Calculated properties

| Formula | Space group | Method | Unit cell volume [Å³] | Number of atoms in the cell | Volume per atom [Å³] |
|---|---|---|---|---|---|
| Sr3Zn4Sn4 | Immm | DFT (r2SCAN) | 582.1 | 22 | 26.46 |